Simulation summary

1. Cr3O12Sc2 (Pbcn): DFT (r2SCAN) cell volume 1102 Å³, number of atoms in the cell 68
2. InMn2O6Ta (R3): DFT (r2SCAN) cell volume V (hexagonal axes, 30 atoms) 354.2 Å³
3. Br3ClGeRb2 (Immm): DFT (r2SCAN) conventional cell volume 490.9 Å³, number of formula units Z 2
4. Ca2F2Se (Fmmm): BEEF-vdW unit cell volume 370.8 Å³, number of atoms in the cell 20, volume per atom 18.54 Å³